Simulation summary

With DFT (r2SCAN), we obtain for Sc6CuSe5 (#12) a mean Bader basin volume (Cu) of 27.6 Å³, a mean Bader basin volume (Sc) of 11.6 Å³ and a mean Bader basin volume (Se) of 29.3 Å³.

With DFT (r2SCAN), we obtain for Sc3RhGaAl2Si2 (Amm2) a permittivity at 633 nm (ε1) of 9.4 and a permittivity at 633 nm (ε2) of 21.

With DFT (r2SCAN), we obtain for Rh3Fe (#194) a net moment of 0.00 μB/atom.

With EAM (force field), we obtain for MoW5 (#12) (+3.6% biaxial strain parallel to (100)) a volume of 16.6 Å³/atom.

With DFT (r2SCAN), we obtain for Pa6C5H (#12) a permittivity at 633 nm (ε1) of 4.9 and a permittivity at 633 nm (ε2) of 18.

With DFT (r2SCAN), we obtain for IrAgLiF6 (#15) a field gradient Vzz (Li) of 0.037 ×10²¹ V/m², a quadrupole coupling size (Li) of 0.035 MHz, a highest NQR line (Li) of 0.019 MHz, a field gradient Vzz (Ag) of -3.95 ×10²¹ V/m² and a field gradient's asymmetry (Ag) of 0.74.

Calculations on ordered Ba0.5Sr0.5Co2C2 (#97) (in the SrCaCo4C4 lattice) with hybrid DFT (HSE06) yield a calculated band gap of 0.00 eV.

Calculations on La2IrTe (R-3m) with DFT (r2SCAN) yield a lowest optical phonon at the zone centre (negative if imaginary) of 72.80 cm⁻¹.

Calculations on Pb substituting for Ga (site 2 of 3) in ScIn2Ga3N6 (P3m1) (8.33% Pb) with DFT (r2SCAN) yield a lattice constant a of 3.389 Å, a lattice constant c of 16.39 Å, a mean distance from the doped site to its 4 nearest neighbours of 2.244 Å and a change in volume per atom of 2.350 %.

Calculations on PdTlF4 (#15) with DFT (r2SCAN) yield a volume of 15.6 Å³/atom.

With DFT (r2SCAN), we obtain for Cu2TmGdO4 (#164) (remark: 4f levels left out) a calculated least direct gap of 3.02 eV.

With r2SCAN+U, we obtain for ordered Mg0.125Zn0.875NiO2 (#166) a density of 6.65 g/cm³ and an energy above competing phases of 56 meV/atom.

With r2SCAN+rVV10, we obtain for Mg2CdTe3 (Cc) a percent change of axes for 1 percent of volume (a) of 0.33, a percent change of axes for 1 percent of volume (b) of 0.34 and a percent change of axes for 1 percent of volume (c) of 0.32.

With r2SCAN+rVV10, we obtain for Ag2HgGeTe4 (I-42m) a states at the Fermi level of 0.016 per eV per atom.

Calculations on the (0001) face of Ti3N4 (#164) with DFT (r2SCAN) (remark: on (0001), O next to Ti, H to N and Ti) yield a barrier to splitting gaseous H2O in r2SCAN of 0.20 eV, a barrier to splitting adsorbed H2O in r2SCAN of 0.33 eV and a transition-state energy for splitting H2O in r2SCAN of 0.2 eV.

With DFT (PBEsol), we obtain for the (0 1 1) face of MnP-type PdGe a surface energy of 1.12 J/m2.